Simulation summary

Sr2La2ZnW2O12 [R-3m] | PET-OMat-S (machine-learned potential) | unit cell volume (hexagonal axes, 57 atoms) 755.3 Å³
rhombohedral TaCu [R-3m, #166] | DFT-PBEsol | unit cell volume (hexagonal axes) 90.34 Å³ | number of atoms in the cell 6
delafossite LaCuO2 | PBEsol+D3(BJ)-ATM | unit cell volume (hexagonal axes) 208.6 Å³ | number of atoms in the cell 12
tetragonal vanadium diantimonide (VSb2) [I4/mcm, #140] | MACE-MPA-0 (machine-learned potential) | unit cell volume (12 atoms) 243.4 Å³